Calculated properties

r²SCAN gives YRh2Zn (P4/mmm, No. 123) a colour CIELAB (L*) of 76, a colour CIELAB (a*) of 0.00, a colour CIELAB (b*) of -2 and a colour CIELAB (C*) of 2.
r²SCAN predicts that Sc2Fe3Sn (P63/mmc, No. 194) has a colour CIELAB (L*) of 77, a colour CIELAB (a*) of 1, a colour CIELAB (b*) of 1 and a colour CIELAB (C*) of 1.
r²SCAN gives Hf2NbC3 (P-3m1, No. 164) a colour CIELAB (L*) of 67, a colour CIELAB (a*) of -4, a colour CIELAB (b*) of -4 and a colour CIELAB (C*) of 5.
r²SCAN gives FrAu (Cmcm, No. 63) a colour CIELAB (L*) of 61, a colour CIELAB (a*) of 0.00, a colour CIELAB (b*) of -2 and a colour CIELAB (C*) of 2.
r²SCAN gives LaPt2O4 (I41/a, No. 88) a colour CIELAB (L*) of 39, a colour CIELAB (a*) of 4, a colour CIELAB (b*) of -16 and a colour CIELAB (C*) of 17.
r²SCAN predicts that Y2PdN2 (I4/mmm, No. 139) has a colour CIELAB (L*) of 67, a colour CIELAB (a*) of 2, a colour CIELAB (b*) of 18 and a colour CIELAB (C*) of 18.
r²SCAN predicts that Ca5Zn4In (P4/mmm, No. 123) has a colour CIELAB (L*) of 79, a colour CIELAB (a*) of -3, a colour CIELAB (b*) of -4 and a colour CIELAB (C*) of 5.
r²SCAN predicts that MgPt6B3 (Cm, No. 8) has a colour CIELAB (L*) of 80, a colour CIELAB (a*) of 2, a colour CIELAB (b*) of 3 and a colour CIELAB (C*) of 4.
r²SCAN gives V2CoAl (I4/mmm, No. 139) a colour CIELAB (L*) of 81, a colour CIELAB (a*) of -2, a colour CIELAB (b*) of -1 and a colour CIELAB (C*) of 2.
r²SCAN predicts that Hf3Pd2Zn (P4mm) has a colour CIELAB (L*) of 76, a colour CIELAB (a*) of 2, a colour CIELAB (b*) of 1 and a colour CIELAB (C*) of 2.
r²SCAN gives LaRhIr2B2 (Cmmm, No. 65) a colour CIELAB (L*) of 77, a colour CIELAB (a*) of 3, a colour CIELAB (b*) of 7 and a colour CIELAB (C*) of 7.
r²SCAN gives TiNbAlC (P-6m2) a colour CIELAB (L*) of 72, a colour CIELAB (a*) of 4, a colour CIELAB (b*) of -3 and a colour CIELAB (C*) of 5.